Within r²SCAN, LiPN2 (I-42d) (remark: signs depend on the cell's orientation) is found to have a d14 coefficient for second-harmonic generation of 3.09 pm/V.

Within v2-sregTM, Cu2Al5 (I4/mmm) (under biaxial strain of -2.25% in the (100) plane, other dimensions fixed) is found to have a near-Fermi-level density of states (DOS, window half-width ≈ 0.2 eV) of 0.351 states/eV per atom.

Na2MnGeO4 (Pc) was studied in r²SCAN, where its maximum spin magnetic moment on a single atom equals 4.177 μ_B.

A neutral Ag vacancy in SrMg2Ag (Cmcm) (Ag-rich) was studied in r²SCAN, where its unrelaxed E_form equals 1.12 eV and its change in total magnetic moment equals 0.0 μ_B.